According to r²SCAN+SOC, Zn2CdAl2 [I4/mmm] has a volume of the conventional unit cell (10 atoms) of 180.4 Å³.
At the r2SCAN level, FePdP6 [C2/m] shows a cell volume (Z = 4) of 494.4 Å³.
At the MACE-MPA-0 (machine-learned potential) level, InSnCu4 [F-43m] shows a unit-cell volume (Z = 4) of 375.7 Å³.
According to r2SCAN, GaAl2BSb4 [R3m] has a unit-cell volume (hexagonal axes, 24 atoms) of 636.5 Å³.
According to PBEsol, Cr3Se4 [R-3] has a unit-cell volume (hexagonal axes) of 742.7 Å³ and a number of atoms in the cell of 42.
At the PBEsol level, Hf3Zr3Si2O16 [F222] shows a unit cell volume of 994.0 Å³ and a number of atoms in the cell of 96.
According to r2SCAN, KCuTiS3 [Cmcm] has a volume of the unit cell of 482.2 Å³, a number of atoms in the cell of 24 and a volume per atom of 20.09 Å³.
According to r²SCAN+rVV10, Ba4InSb3O12 [I41/amd] has a cell volume (80 atoms) of 1172 Å³.
At the SCAN level, Sc3RuGa2Al3 [P-62m] shows a unit cell volume (9 atoms) of 157.0 Å³ and a volume per atom of 17.45 Å³.
According to PET-OMat-S (machine-learned potential), Pd2CuSn [P3m1] has a unit-cell volume (4 atoms) of 67.89 Å³.
According to PBE+D3(BJ), TaSe2 [P63/mmc] has a unit-cell volume (6 atoms) of 129.0 Å³.
According to r2SCAN, antifluorite Na2S has a unit cell volume of 276.0 Å³, a number of formula units Z of 4 and a volume per atom of 23.00 Å³.
At the r²SCAN+rVV10 level, LiTlHg2Br6 [C2/c] shows a unit cell volume (Z = 4) of 1324 Å³.
At the r²SCAN+SOC level, V7Cu [Im-3m] shows a conventional cell volume (Z = 2) of 207.5 Å³.
According to BEEF-vdW, PmAlO3 [Pnma] has a unit cell volume (Z = 4) of 217.4 Å³ and a volume per atom of 10.87 Å³.
According to r2SCAN, CaPd2Si2 [I4/mmm] has a cell volume of 173.5 Å³, a number of formula units Z of 2 and a volume per atom of 17.35 Å³.
At the r²SCAN+rVV10 level, Ti2MoSeTe5 [Cm] shows a conventional cell volume of 468.4 Å³ and a number of atoms in the cell of 18.
According to PBEsol, In4SnSb [P4/mmm] has a unit cell volume (6 atoms) of 155.9 Å³.
According to HSE06+D3, PdPtI4 [R-3] has a cell volume V (hexagonal axes, Z = 9) of 1668 Å³ and a volume per atom of 30.88 Å³.
According to PBE, NaN3 [R-3m] has a volume of the unit cell (hexagonal axes) of 183.7 Å³ and a number of atoms in the cell of 12.
At the PBEsol level, CaCdGeP2 [P63mc] shows a cell volume of 226.5 Å³ and a number of formula units Z of 2.
At the r²SCAN+rVV10 level, NaLiGeS3 [Cc] shows a unit cell volume of 505.7 Å³ and a number of atoms in the cell of 24.
At the SevenNet-0 (machine-learned potential) level, Pb3S2Se [P-3m1] shows a volume of the conventional unit cell of 168.5 Å³, a number of atoms in the cell of 6 and a volume per atom of 28.08 Å³.
At the PBEsol level, FrAg3S2 [C2/m] shows a cell volume of 372.2 Å³ and a number of atoms in the cell of 12.
At the PBE level, TlAlBi2 [P4/mmm] shows a unit cell volume (4 atoms) of 115.4 Å³.
According to r²SCAN+rVV10, Rb2TeF6 [Fm-3m] has a unit cell volume of 664.9 Å³ and a number of atoms in the cell of 36.
At the r2SCAN level, Na4RuPtSb4 [C2/m] shows a volume of the conventional unit cell (20 atoms) of 505.7 Å³ and a volume per atom of 25.29 Å³.
According to PET-OMat-S (machine-learned potential), Ni4SiGe3 [Pm] has a volume of the unit cell of 106.1 Å³ and a number of atoms in the cell of 8.
At the PET-OMat-S (machine-learned potential) level, In2AlN3 [P-3m1] shows a unit cell volume (6 atoms) of 68.95 Å³ and a volume per atom of 11.49 Å³.
At the PET-OMAD-S (machine-learned potential) level, WMoO6 [P4mm] shows a cell volume of 111.5 Å³ and a number of atoms in the cell of 8.
At the LDA level, alpha-PbO2-type SnO2 shows a unit cell volume of 142.4 Å³ and a number of formula units Z of 4.
According to r2SCAN, stannite CuZn2GaSe4 [I-42m] has a unit cell volume (16 atoms) of 356.2 Å³.